Calculated properties

Task: estimate the hybrid DFT (HSE06) result for Fe on Nb's site in Ba4Nb2TeO12 (R3m) (site 3a at 0 0 0.29) (remark: further charges may be stable).
Answer: trap level E_t − E_v (0/-1) 0.70 eV, trap depth E_c − E_t (0/-1) 3.73 eV, trap level E_t − E_v (-1/-2) 0.74 eV, trap depth E_c − E_t (-1/-2) 3.69 eV, trap level E_t − E_v (-2/-4) 3.07 eV and trap depth E_c − E_t (-2/-4) 1.36 eV